DFT results

| crystal | symmetry | theory | remark | result |
|---|---|---|---|---|
| GeAs2Te4 | R-3m | HSE06 hybrid DFT | - | calculated minimum direct band gap 0.67 eV; calculated band gap with SOC 0.26 eV; calculated lowest direct bandgap including spin-orbit interaction 0.42 eV |
| Y$_{2}$Ir$_{4}$CuGe$_{3}$ | No. 115 | r2SCAN meta-GGA | - | hyperbolic window width 0.00 eV; mean imaginary dielectric constant ε₂ due to interband transitions at wavelengths of 800 to 2500 nm 31 |
| Mn$_{5}$Si$_{3}$ | No. 193 | GGA-PBEsol | the magnetic order is undecided | magnetic moment per atom 0.00 μB/atom |
| ScMg$_{3}$Pd$_{12}$ | No. 123 | r2SCAN meta-GGA | - | Drude plasma frequency 4.50 eV; r.m.s. Fermi speed 3.81 ×10⁵ m/s; interconnect figure of merit ρλ 11.4 ×10⁻¹⁶ Ω m²; minimum plasma energy ħω_p 3.92 eV; plasma frequency along the direction where it is highest 4.76 eV; electrical resistivity times electron mean free path (ρ·λ) for transport along the best axis 10.5 ×10⁻¹⁶ Ω m² |
| CuPS | P213 | r2SCAN meta-GGA | - | E$_{form}$ -0.09 eV per atom |
| GdCuO$_{2}$ | No. 194 | HSE06 hybrid DFT | - | magnetic moment per atom 1.75 μB/atom |
| amorphous Y$_{2}$O$_{3}$-ZrO$_{2}$-HfO$_{2}$-Ta$_{2}$O$_{5}$ (molar ratio 50.4:29.5:15.5:4.7) | - | r2SCAN+rVV10 | a learned potential made the glass | density 5.895 g/cc; modulus of elasticity in tension 113.899 GPa; average coordination number of the cations 6.238; average nearest-neighbor bond length 2.226 angstrom; energy of formation -3.757 eV per atom |
| Tl$_{4}$CaCdO$_{8}$ | No. 160 | r2SCAN meta-GGA | - | absorptive part of the interband relative permittivity at 3 eV 2.5; absorptive part of the interband relative permittivity at 5 eV 2.5 |